DFT results

Compound, Symmetry, System, Method, Result
Y2Pt2In, Immm, -, DFT-PBEsol, minimum optical phonon frequency ω_min at the Γ point (imaginary modes negative) 69.71 1/cm; electron-phonon coupling strength λ 0.467; electron mean free path at room temperature 5.812 nm
CuAsS2, Pnma, -, DFT-r2SCAN, "minimum optical phonon frequency ω_min at the Γ point (imaginary modes negative) 36.11 1/cm; lattice thermal conductivity at room temperature, averaged over x, y and z 2.858 W m-1 K-1; average lattice thermal conductivity of the isotopically pure crystal at room temperature 2.864 W m-1 K-1"
TiMo3Si2C6, P3m1, -, MACE-MPA-0 (machine-learned potential), minimum optical phonon frequency ω_min at the Γ point (imaginary modes negative) -125.2 1/cm
WMoO6, R3m, -, DFT-HSE06, minimum optical phonon frequency ω_min at the Γ point (imaginary modes negative) 27.60 1/cm
In4GaAs5, Imm2, "-3% uniaxial strain along [100], other dimensions held", PET-OMAD-S (machine-learned potential), minimum optical phonon frequency ω_min at the Γ point (imaginary modes negative) 41.03 1/cm
V3Te2, I4/mmm, -, rVV10, minimum optical phonon frequency ω_min at the Γ point (imaginary modes negative) 46.09 1/cm
Rh2PtNiAl4, R-3m, +4.5% shear strain between [1-100] and [0001], MACE-MPA-0 (machine-learned potential), minimum optical phonon frequency ω_min at the Γ point (imaginary modes negative) 85.55 1/cm
InAl5P4Bi2, P3m1, -, PET-MAD-S 1.6 (machine-learned potential), minimum optical phonon frequency ω_min at the Γ point (imaginary modes negative) 22.30 1/cm
Li3Y6Al2In, Immm, -, DFT-r2SCAN, minimum optical phonon frequency ω_min at the Γ point (imaginary modes negative) 58.20 1/cm
NbW3VC5, P3m1, -, DFT-PBEsol, minimum optical phonon frequency ω_min at the Γ point (imaginary modes negative) 88.88 1/cm; phonon-induced electrical resistivity parallel to the basal plane at room temperature 32.13 μΩ·cm; c-axis resistivity due to electron-phonon scattering at room temperature 162.4 μΩ·cm; electron-phonon coupling strength λ 0.590; electron mean free path at room temperature 4.155 nm
Si4GeSn3, R3m, -, DFT-HSE06, minimum optical phonon frequency ω_min at the Γ point (imaginary modes negative) 38.51 1/cm
PtIn2, Fm-3m, +0.75% uniaxial strain along [110], DFT-r2SCAN, minimum optical phonon frequency ω_min at the Γ point (imaginary modes negative) 134.4 1/cm